Calculated properties

crystal & space group & method & theoretical E$_{g}$^dir − E$_{g}$ (DD-RSH-CAM) [eV] \\
\hline
Ga2GeO5 & P-1 & DD-RSH-CAM with spin-orbit coupling & 0.07 \\